Within SevenNet-l3i5 (machine-learned potential), La2Ru3Ni (space group R-3m, No. 166) is found to have a unit cell volume (hexagonal axes, Z = 3) of 335.1 Å³.
Within PBEsol+D3(BJ), B5P2AsBiSb (space group P1) is found to have a unit cell volume of 142.2 Å³ and a number of formula units Z of 1.
Within r2SCAN, Ce11Ni4In9 (space group Cmmm, No. 65) is found to have a unit cell volume (Z = 2) of 1237 Å³ and a volume per atom of 25.78 Å³.
Within GFN1-xTB (tight binding), Ge3Si4 (space group R3m, No. 160) is found to have a unit cell volume (hexagonal axes) of 962.4 Å³, a number of atoms in the cell of 42 and a volume per atom of 22.91 Å³.
orthorhombic CsPbBr3 (space group Pnma, No. 62) was studied in LDA, where its unit cell volume equals 684.2 Å³ and its number of atoms in the cell equals 20.
Within PBEsol, CdZnMo2O8 (space group P2) is found to have a unit cell volume (12 atoms) of 140.0 Å³.
HfZrV10 (space group C2/m, No. 12) was studied in HSE06, where its unit cell volume equals 352.8 Å³, its number of formula units Z equals 2 and its volume per atom equals 14.70 Å³.
wurtz-stannite Cu2MgSiS4 was studied in BLYP, where its unit cell volume equals 321.6 Å³ and its number of formula units Z equals 2.
Within r2SCAN+D4, Ra2N (space group P-3m1, No. 164) is found to have a unit cell volume of 115.5 Å³, a number of atoms in the cell of 3 and a volume per atom of 38.49 Å³.
La3CuAl4 (space group Pmmn) was studied in r2SCAN, where its unit cell volume (Z = 2) equals 398.2 Å³.
Within r2SCAN, BeCdGe2As4 (space group I-4, No. 82) is found to have a unit cell volume (Z = 2) of 358.9 Å³.
Pd7Ge (space group Fm-3m, No. 225) was studied in r2SCAN, where its unit cell volume equals 476.2 Å³ and its number of formula units Z equals 4.